Simulation summary

L12 VIr$_3$ was studied in HSE06 hybrid DFT, where its cell volume V (Z = 1) equals 54.47 Å³.
orthorhombic BaAu$_2$GeS$_2$Se$_2$ (P2$_1$2$_1$2) was studied in HSE06 hybrid DFT, where its cell volume V (16 atoms) equals 435.6 Å³ and its volume per atom equals 27.23 Å³.
Within r2SCAN meta-GGA, cubic GaAlGe (F$\bar{4}$3m) is found to have a cell volume V (Z = 4) of 238.0 Å³.
rock-salt AgF was studied in LAK, where its cell volume V (Z = 4) equals 124.6 Å³ and its volume per atom equals 15.58 Å³.